Simulation summary

La₁₂Pd₅In [#71]
functional: DFT (r2SCAN)
energy above hull (E_hull): 17 meV atom⁻¹
cohesive energy (E_coh): 4.45 eV/atom
DOS(EF): 0.91 per eV per atom
Sommerfeld constant without mass enhancement: 38.7 mJ/(mol K²)
mass per unit volume: 6.89 g/cc

Zr₂TiN [#71], (010) slab, 4.1 Å thick
functional: PBEsol+DMFT
γ: 6.436 mJ/(mol K²)

Yb₅Ge₄ [#62]
functional: DFT (r2SCAN)
energy above hull (E_hull): 0.0 meV atom⁻¹
cohesive energy (E_coh): 3.70 eV/atom
DOS(EF): 2.23 per eV per atom
Sommerfeld constant without mass enhancement: 47.25 mJ/(mol K²)
mass per unit volume: 8.90 g/cc
heat of formation with spin-orbit effects included: -0.883 eV/atom

Sr3ScRhO6 [R-3c]
functional: DFT (r2SCAN)
entropy of lattice vibrations at 50 K: 12 J/(mol K)
entropy of lattice vibrations at 100 K: 56 J/(mol K)
entropy of lattice vibrations at 200 K: 154 J/(mol K)
entropy of lattice vibrations at 298 K: 236 J/(mol K)
entropy of lattice vibrations at 600 K: 407 J/(mol K)
entropy of lattice vibrations at 1000 K: 542 J/(mol K)

Pd4Au5In [P-1]
functional: DFT (r2SCAN)
energy above hull (E_hull): 15 meV atom⁻¹
cohesive energy (E_coh): 3.83 eV/atom
DOS(EF): 0.26 per eV per atom
Sommerfeld constant without mass enhancement: 6.2 mJ/(mol K²)
mass per unit volume: 15.22 g/cc
heat of formation with spin-orbit effects included: -0.247 eV/atom

Li₂BaSi [#59]
functional: DFT (r2SCAN)
energy above hull (E_hull): 0.0 meV atom⁻¹
cohesive energy (E_coh): 2.81 eV/atom
DOS(EF): 0.08 per eV per atom
Sommerfeld constant without mass enhancement: 0.76 mJ/(mol K²)
mass per unit volume: 3.01 g/cc
experiment: density = 2.95 g/cm³ (experimental)

YMgGa [#194]
functional: DFT (r2SCAN)
energy above hull (E_hull): 61 meV atom⁻¹
cohesive energy (E_coh): 3.41 eV/atom
DOS(EF): 0.16 per eV per atom
Sommerfeld constant without mass enhancement: 1.14 mJ/(mol K²)
mass per unit volume: 4.59 g/cc

Mo₂PtNi [#47]
functional: DFT (r2SCAN)
minimum optical phonon frequency ω_min at the Γ point (imaginary modes negative): 117.6 cm-1
mean coefficient of linear thermal expansion at room temperature: 8.178 ppm/°C
Grüneisen parameter at room temperature: 2.358
constant-pressure heat capacity at room temperature: 98.32 J/(mol K)
298.15 K entropy: 133.32 J/(mol K)

Ca₂LaSc [#99]
functional: DFT (r2SCAN)
energy above hull (E_hull): 94 meV atom⁻¹
cohesive energy (E_coh): 2.94 eV/atom
DOS(EF): 0.87 per eV per atom
Sommerfeld constant without mass enhancement: 8.20 mJ/(mol K²)
mass per unit volume: 2.98 g/cc

Sc2Ru3Cu [R-3m]
functional: DFT (r2SCAN)
energy above hull (E_hull): 55 meV atom⁻¹
cohesive energy (E_coh): 5.48 eV/atom
DOS(EF): 0.92 per eV per atom
Sommerfeld constant without mass enhancement: 13.02 mJ/(mol K²)
mass per unit volume: 8.01 g/cc

AuSn₂ with 4 of 8 Au atoms replaced by Pt and 3 of 16 Sn atoms by Zn
functional: DFT (r2SCAN)
remark: it fails the test of stability
excess volume relative to the pure elements: 2.09 %
formation energy: -0.2912 eV/atom
formation energy relative to competing phases: 0.0597 eV/atom

Pd₁₂InBi₃ [#123]
functional: DFT (r2SCAN)
energy above hull (E_hull): 11 meV atom⁻¹
cohesive energy (E_coh): 3.96 eV/atom
DOS(EF): 0.48 per eV per atom
Sommerfeld constant without mass enhancement: 18.1 mJ/(mol K²)
mass per unit volume: 12.39 g/cc
heat of formation with spin-orbit effects included: -0.262 eV/atom

non-crystalline Ta₀.₇₄Si₀.₂₆
functional: DFT (r2SCAN)
remark: a learned potential made the glass
Fermi-level density of states: 0.56 per eV per atom
band-structure Sommerfeld coefficient γ_band: 1.6 ×10⁻⁴ k_B/K per atom

PdCuAu6 [I4/mmm]
functional: PBEsol+DMFT
γ: 5.368 mJ/(mol K²)

amorphous Hf70Te30 oxide
functional: r2SCAN+rVV10
remark: a learned potential made the glass
vibrational entropy (300 K): 2.57 k_B per atom
zero-point vibrational energy (ZPVE): 65.7 meV atom⁻¹

Pd₂Cu₃Ga₈ [#65]
functional: DFT (r2SCAN)
energy above hull (E_hull): 45 meV atom⁻¹
cohesive energy (E_coh): 3.50 eV/atom
DOS(EF): 0.30 per eV per atom
Sommerfeld constant without mass enhancement: 9.4 mJ/(mol K²)
mass per unit volume: 7.80 g/cc

Ba2SrSeO6 [Fm-3m]
functional: r2SCAN+rVV10, harmonic
ω_upper/ω_lower of the lowest phonon gap (r2SCAN, 1 if none): 1.15
ZPVE (r²SCAN): 59.1 meV atom⁻¹
r2SCAN vibrational entropy at 298 K: 238 J/(mol K)
ω_tilt of the octahedra in r2SCAN (< 0 if imaginary): 70 cm-1

Ti₂V₃C₄ [#12]
functional: a learned potential, quasi-harmonic to first order, at constant pressure, without any electrons' part, on a structure that the potential relaxed and DFT didn't
heat capacity at constant pressure at 300 K by a learned potential: 155.7 J/(mol K)

TiNi₃ [#166]
functional: PBEsol+DMFT at 600 K with a fixed double counting
magnetic-ion character at the poorer band edge in DMFT, set to 0 if gapless or if a wide band determines the gap: 0.00 %
electronic heat capacity coefficient by DMFT: 4 mJ/(mol K²)

SnSbSe₃ [#160], temperature: 300
functional: self-consistent phonons (a learned potential corrected by r2SCAN+rVV10, on DFT's structure as the potential relaxed it when warm)
lowest static phonon frequency in the supercell at room temperature (SCPH, r2SCAN-corrected potential): 17 cm-1
static frequency of the softest cell-doubling mode at room temperature (SCPH, r2SCAN-corrected potential): 17 cm-1
static frequency of the lowest Γ-point optical phonon at room temperature from SCPH with an r2SCAN-corrected potential: 44 cm-1
degree of anharmonicity at room temperature with zero-point vibrations included (SCPH, ML potential corrected to r2SCAN): 0.32
vibrational free energy F_vib at room temperature (SCPH, r²SCAN-corrected ML potential): -58.8 meV atom⁻¹
S_vib (300 K, SCPH, r2SCAN-corrected MLIP): 220.5 J/(mol K)

Ti₂MoPt [#225]
functional: DFT (r2SCAN)
minimum optical phonon frequency ω_min at the Γ point (imaginary modes negative): 185.3 cm-1
mean coefficient of linear thermal expansion at room temperature: 6.928 ppm/°C
Grüneisen parameter at room temperature: 1.728
constant-pressure heat capacity at room temperature: 93.76 J/(mol K)
298.15 K entropy: 114.28 J/(mol K)

antiperovskite Ce3AlN [Pm-3m]
functional: r2SCAN, quasi-harmonic to first order, at constant pressure, with the electrons' part, if any
Cp(300 K) from r2SCAN: 121.5 J/(mol K)

CdP3 [Pmmn]
functional: DFT (r2SCAN)
energy above hull (E_hull): 80 meV atom⁻¹
cohesive energy (E_coh): 2.89 eV/atom
DOS(EF): 0.09 per eV per atom
Sommerfeld constant without mass enhancement: 0.84 mJ/(mol K²)
mass per unit volume: 4.02 g/cc

Ti₂MnRh₉ [#123]
functional: DFT (r2SCAN)
energy above hull (E_hull): 0.0 meV atom⁻¹
cohesive energy (E_coh): 5.65 eV/atom
DOS(EF): 0.89 per eV per atom
Sommerfeld constant without mass enhancement: 25.2 mJ/(mol K²)
mass per unit volume: 10.74 g/cc

D019 Fe₃Ge
functional: PBEsol+DMFT
γ: 95.60 mJ/(mol K²)

MgCo₂Be₈Si [#115]
functional: r2SCAN, harmonic
ω_upper/ω_lower of the lowest phonon gap (r2SCAN, 1 if none): 1
ZPVE (r²SCAN): 85.4 meV atom⁻¹
r2SCAN vibrational entropy at 298 K: 152 J/(mol K)

ScNi [#221], (110) slab, 4.4 Å thick
functional: PBEsol+DMFT
γ: 3.540 mJ/(mol K²)

Ba2La4Bi3N2 [I4/mmm]
functional: r2SCAN+rVV10
energy above hull (E_hull): 81 meV atom⁻¹
cohesive energy (E_coh): 4.82 eV/atom
DOS(EF): 0.29 per eV per atom
Sommerfeld constant without mass enhancement: 7.6 mJ/(mol K²)
mass per unit volume: 7.04 g/cc
heat of formation with spin-orbit effects included: -1.297 eV/atom

Co2AsTe [P-6m2]
functional: DFT (r2SCAN)
energy above hull (E_hull): 127 meV atom⁻¹
cohesive energy (E_coh): 3.69 eV/atom
DOS(EF): 0.52 per eV per atom
Sommerfeld constant without mass enhancement: 4.92 mJ/(mol K²)
mass per unit volume: 8.04 g/cc
heat of formation with spin-orbit effects included: -0.036 eV/atom

Sr₂RhAg [#38]
functional: DFT (r2SCAN)
energy above hull (E_hull): 48 meV atom⁻¹
cohesive energy (E_coh): 3.19 eV/atom
DOS(EF): 0.26 per eV per atom
Sommerfeld constant without mass enhancement: 2.40 mJ/(mol K²)
mass per unit volume: 5.70 g/cc

LaCuCoP₂ [#119], (100) slab, 5.9 Å thick
functional: PBEsol+DMFT
γ: 11.675 mJ/(mol K²)

TiAgAl₃ [#156]
functional: PBEsol+DMFT
γ: 8.755 mJ/(mol K²)